cubic perovskite SrNbO3 (Pm-3m) by r²SCAN => Raman efficiency (strongest line) 0 ×10⁻⁹ per cm per sr, total Raman efficiency S_tot 0 ×10⁻⁹ per cm per sr